DFT results

Formula; Symmetry; Case; Method; Remark; Result
PaFe₃B (protactinium iron boride); Pm3̄m, no. 221; -; r2SCAN; -; "λ at the reflectance dip 560 nm; reflectivity at the dip 51 %"
antiperovskite Fe₃CuN; -; -; r2SCAN; -; compression modulus 194 GPa
Pt7Zn12; Pbam; -; r2SCAN; metallic, and in good metals electrons carry most of the heat; "B/G ratio 2.75; longitudinal acoustic velocity 4.31 km s⁻¹; speed of sound (transverse waves) 2.13 km s⁻¹; mean acoustic wave velocity 2.39 km s⁻¹; Debye temp. 291 K; amorphous limit of the lattice thermal conductivity 0.80 W/m-K"
FeCo5; C2/m; -; r2SCAN; -; net magnetization 2.0 Bohr magnetons per atom
cadmium pyrophosphate (Cd₂P₂O₇); P1̄, no. 2; -; r2SCAN; -; formation energy from the elements -2.1 eV atom⁻¹
BaMg(SO4)2; R-3; at 600 K; r2SCAN; -; "phonon thermal conductivity along the a axis 1.6 W/m-K; b-direction phonon thermal conductivity kph 1.6 W/m-K; lattice thermal conductivity κl in the c direction 1.1 W/m-K"
La₂AgSi₂ (lanthanum silver silicide); P4/mbm, no. 127; -; r2SCAN; -; "N_5d(EF) of La in states/(eV·La atom) 0.89; N_4f(EF) of La in states/(eV·La atom) 0.056; N_4d(EF) of Ag in states/(eV·Ag atom) 0.089; N_3p(EF) of Si in states/(eV·Si atom) 0.28"
Tl3CaNi2F9; P-3m1; -; r2SCAN+U shifted to the HSE06 gap; -; "n∞ 1.79; high-frequency relative permittivity 3.20; n(589 nm) 1.82; birefringence in the long-wavelength limit 0.001; optical birefringence at 589 nm 0.001; Vd 36"
Ca₅Mg₂ intermetallic; R3̄m, no. 166; -; r2SCAN; -; "hyperbolic window width 0.00 eV; average imaginary part of the interband relative permittivity (800–2500 nm) 27"
CaYCu₂Ge₂ (calcium yttrium copper germanide); P3̄m1, no. 164; -; r2SCAN; -; "unscreened Drude plasma energy 3.59 eV; lowest principal unscreened plasma frequency 1.49 eV; energy of the lowest plasmon mode 2.91 eV; transparency bandwidth above the plasmon resonance 0.00 eV; LSPR quality factor −ε′/ε″ (λ = 633 nm) 0.47; solar energy absorption of an opaque layer 43 %"
Ba₃Al₃N₅ (barium aluminum nitride); P1̄, no. 2; -; r2SCAN; -; "average partial charge on barium by Bader partitioning 1.36 e; average partial charge on aluminum by Bader partitioning 2.43 e; average partial charge on nitrogen by Bader partitioning -2.28 e"
CrPdAs (chromium palladium arsenide); Pnma, no. 62; (001)-oriented surface, d_slab = 11.3 Å; HSE06; doubtful: the result may have an error that comes from the set-up or the analysis; largest local spin magnetic moment μ_spin 3.632 μB
Sc₇Au₃N₂ (scandium gold nitride); Cmmm, no. 65; -; r2SCAN; -; "reflectance at 450 nm 39 %; reflectance at 550 nm 45 %; reflectance at 633 nm 41 %; reflectance at 650 nm 41 %"
Rb₃Nb₂AsSe₁₁; Cc, no. 9; -; RPBE; -; calculated energy gap 1.3 eV
rosiaite-type manganese antimonate; -; -; r2SCAN+U; -; "11 component of the elastic stiffness tensor in Voigt notation 293 GPa; 12 component of the elastic stiffness tensor in Voigt notation 140 GPa; 13 component of the elastic stiffness tensor in Voigt notation 68.8 GPa; 33 component of the elastic stiffness tensor in Voigt notation 141 GPa; 44 component of the elastic stiffness tensor in Voigt notation 44.3 GPa; 15 component of the elastic stiffness tensor in Voigt notation -4.0 GPa"
Pt₂InSe₃ (platinum indium selenide); P3̄m1, no. 164; -; r2SCAN; metallic, and in good metals electrons carry most of the heat; "B/G ratio 1.89; longitudinal acoustic velocity 3.05 km s⁻¹; speed of sound (transverse waves) 1.70 km s⁻¹; mean acoustic wave velocity 1.89 km s⁻¹; Debye temp. 202 K; amorphous limit of the lattice thermal conductivity 0.46 W/m-K"